Simulation summary

When Mo3Pb (No. 223) is calculated with DFT-PBEsol, the volume of the unit cell (Z = 2) is 134.2 Å³.
When CsTl4BrF4 (No. 65) is calculated with r²SCAN+rVV10, the volume of the unit cell (Z = 2) is 491.8 Å³.
We ran DFT-r2SCAN on ErRu3O9 (No. 166) and found that its volume of the unit cell (hexagonal axes) is 978.9 Å³ and its number of formula units Z is 6.
We ran DFT-r2SCAN on Li7MgGa3Al4O15 (No. 12) and found that its volume of the unit cell (120 atoms) is 1009 Å³ and its volume per atom is 8.410 Å³.
We ran DFT-r2SCAN on NbAs2 (No. 12) and found that its volume of the unit cell (12 atoms) is 218.6 Å³.
We ran DFT-PBEsol on Li6PO5I (No. 216) and found that its volume of the unit cell (52 atoms) is 590.8 Å³.
When HfSnS4 (No. 164) is calculated with rev-vdW-DF2, the volume of the unit cell is 136.3 Å³ and the number of atoms in the cell is 6.
When Ga3B3As4Sb2 (No. 156) is calculated with DFT-PBEsol, the volume of the unit cell is 234.3 Å³ and the number of atoms in the cell is 12.
When WMoC (No. 156) is calculated with DFT-PBEsol, the volume of the unit cell is 36.86 Å³ and the number of atoms in the cell is 3.
We ran r²SCAN+D3(BJ) on KAg2PCl6 (R3) (remark: doubtful) and found that its volume of the unit cell (hexagonal axes, 30 atoms) is 914.1 Å³ and its volume per atom is 30.47 Å³.
When Ba4MgSi2N6 (Fddd) is calculated with DFT-r2SCAN, the volume of the unit cell (104 atoms) is 1830 Å³.
We ran DFT-r2SCAN on Ta5Nb3C2N2 (No. 6) and found that its volume of the unit cell is 164.4 Å³ and its number of formula units Z is 1.
We ran DFT-PBEsol on MgPb4Se2Te3 (No. 160) and found that its volume of the unit cell (hexagonal axes, 30 atoms) is 1178 Å³.
When PbSn2CdTe4 (No. 25) is calculated with PET-OMAD-S (machine-learned potential), the volume of the unit cell (8 atoms) is 244.8 Å³ and the volume per atom is 30.60 Å³.
We ran DFT-r2SCAN on ZnIn2GeN4 (No. 82) and found that its volume of the unit cell is 213.6 Å³, its number of atoms in the cell is 16 and its volume per atom is 13.35 Å³.
When rhombohedral perovskite BiAlO3 is calculated with DFT-PBEsol, the volume of the unit cell (hexagonal axes, Z = 6) is 330.0 Å³.
When Sr5N2Se2 (No. 12) is calculated with r²SCAN+D4, the volume of the unit cell (18 atoms) is 471.8 Å³ and the volume per atom is 26.21 Å³.
When ScRhIrGa (No. 47) is calculated with DFT-r2SCAN, the volume of the unit cell (4 atoms) is 59.60 Å³.
We ran r²SCAN+rVV10 on Rb2Cd2Si2O7 (No. 162) and found that its volume of the unit cell is 173.4 Å³ and its number of formula units Z is 1.
When InAlWO6 (P-31c) is calculated with PET-MAD-S 1.6 (machine-learned potential), the volume of the unit cell (18 atoms) is 197.6 Å³.
When MnCo3 (I4/mmm) is calculated with DFT-r2SCAN, the volume of the unit cell is 184.2 Å³ and the number of atoms in the cell is 16.
We ran DFT-PBEsol on BiFeO3 (No. 161) (remark: not the ground state) and found that its volume of the unit cell (hexagonal axes, 30 atoms) is 345.5 Å³ and its volume per atom is 11.52 Å³.
We ran PBE+D3(BJ) on bcc Li and found that its volume of the unit cell is 37.99 Å³, its number of atoms in the cell is 2 and its volume per atom is 18.99 Å³.
We ran DFT-PBEsol on D022 NbAl3 and found that its volume of the unit cell is 125.4 Å³, its number of atoms in the cell is 8 and its volume per atom is 15.67 Å³.